DFT results

Q: What does PBEsol give for D019 Ti3Sn?
A: The unit cell volume (Z = 2) is 138.8 Å³.

Task: estimate the LDA result for InGa5As3Sb3 (space group Cm, No. 8).
Answer: volume of the unit cell (24 atoms) 619.8 Å³

Q: What does r2SCAN give for Pd5Au2Ga (space group I4/mmm, No. 139)?
A: The unit cell volume is 246.4 Å³ and the number of atoms in the cell is 16.

Q: What does PBEsol give for Sn3SeTe2 (space group P3m1, No. 156)?
A: The unit cell volume is 176.4 Å³ and the number of formula units Z is 1.

Q: What does r2SCAN give for NiIrCu6 (space group P4/mmm, No. 123)?
A: The conventional cell volume is 94.11 Å³, the number of formula units Z is 1 and the volume per atom is 11.76 Å³.

Q: What does r2SCAN give for PtPd2Cu (space group P4/mmm, No. 123)?
A: The unit cell volume (Z = 1) is 56.89 Å³.

Q: What does SevenNet-l3i5 (machine-learned potential) give for CuNi5In2 (space group Amm2)?
A: The unit cell volume is 211.1 Å³ and the number of atoms in the cell is 16.

Task: estimate the WC result for MgCaO2 (space group R-3m).
Answer: volume of the unit cell (hexagonal axes, Z = 3) 139.0 Å³

Task: estimate the MACE-MPA-0 (machine-learned potential) result for Ba2PbNb2O8 (space group R-3m, No. 166).
Answer: conventional cell volume (hexagonal axes, 39 atoms) 700.7 Å³

Task: estimate the r2SCAN result for U3Pt2Si4 (space group P-62m, No. 189).
Answer: volume of the conventional unit cell 177.9 Å³ and number of atoms in the cell 9

Task: estimate the PBEsol result for Ti6WIr5 (space group Cmmm, No. 65).
Answer: cell volume 351.9 Å³ and number of atoms in the cell 24

Q: What does PBE+D3(BJ) give for TaSnS3Se (space group P3m1, No. 156)?
A: The unit-cell volume (Z = 1) is 125.8 Å³ and the volume per atom is 20.97 Å³.

Q: What does PBEsol give for FeB-type titanium monosilicide?
A: The volume of the unit cell is 116.0 Å³ and the number of atoms in the cell is 8.

Task: estimate the rev-vdW-DF2 result for Ge2Sb2Te5 (space group R3m).
Answer: cell volume (hexagonal axes) 829.9 Å³ and number of atoms in the cell 27

Q: What does r2SCAN give for Ba3NiCu2 (space group Cmcm, No. 63)?
A: The unit cell volume is 802.1 Å³ and the number of atoms in the cell is 24.

Task: estimate the SevenNet-0 (machine-learned potential) result for RuPtO4 (space group Cmmm, No. 65).
Answer: unit cell volume (Z = 2) 133.0 Å³ and volume per atom 11.08 Å³

Q: What does AM05 give for CaO2 (calcium peroxide) (space group Pna21, No. 33)?
A: The unit cell volume (12 atoms) is 149.0 Å³.

Task: estimate the MACE-MPA-0 (machine-learned potential) result for Hf2SnPtS8 (space group C2/m).
Answer: unit cell volume (24 atoms) 545.2 Å³ and volume per atom 22.72 Å³

Task: estimate the bond-order (force field) result for Cd4SeTe3 (space group R3m, No. 160).
Answer: unit-cell volume (hexagonal axes) 775.5 Å³, number of formula units Z 3 and volume per atom 32.31 Å³

Q: What does PBEsol give for YNiB2 (space group Amm2, No. 38)?
A: The cell volume (Z = 2) is 106.4 Å³ and the volume per atom is 13.29 Å³.

Task: estimate the optB88-vdW result for KNa3O2 (space group Imma, No. 74).
Answer: unit cell volume 452.2 Å³ and number of atoms in the cell 24

Task: estimate the MACE-MPA-0 (machine-learned potential) result for Ni3S2 (nickel subsulfide) (space group R32, No. 155).
Answer: unit cell volume (hexagonal axes) 201.3 Å³ and number of atoms in the cell 15

Q: What does r2SCAN give for RaZrO3 (space group Pm-3m)?
A: The volume of the conventional unit cell is 76.50 Å³ and the number of formula units Z is 1.

Q: What does PBE+U give for ScCd3MnO6 (space group R-3c, No. 167)?
A: The unit cell volume (hexagonal axes) is 826.3 Å³ and the number of formula units Z is 6.

Task: estimate the r2SCAN result for InAu (space group Pm-3m, No. 221).
Answer: cell volume 41.43 Å³ and number of formula units Z 1

Q: What does r2SCAN give for KAg2As (space group I4/mmm, No. 139)?
A: The unit cell volume is 458.4 Å³, the number of atoms in the cell is 16 and the volume per atom is 28.65 Å³.

Task: estimate the PBEsol result for VFe2Pt2 (space group C2/m, No. 12) (remark: doubtful).
Answer: cell volume V (Z = 2) 131.5 Å³

Task: estimate the r2SCAN result for In2SnO5 (space group Pnma, No. 62).
Answer: unit cell volume 402.6 Å³ and number of formula units Z 4

Q: What does r²SCAN+rVV10 give for CsPt5GaBi2 (space group P4/mmm, No. 123)?
A: The unit cell volume (9 atoms) is 203.8 Å³ and the volume per atom is 22.65 Å³.

Q: What does r2SCAN give for VFe6Co (space group P4/mmm, No. 123)?
A: The volume of the unit cell is 94.08 Å³ and the number of formula units Z is 1.

Task: estimate the r²SCAN+D3(BJ) result for M'-type lutetium tantalate.
Answer: cell volume (12 atoms) 141.0 Å³ and volume per atom 11.75 Å³

Q: What does PET-OMat-S (machine-learned potential) give for Co3BSn (space group Pm-3m, No. 221)?
A: The conventional cell volume (5 atoms) is 57.83 Å³ and the volume per atom is 11.57 Å³.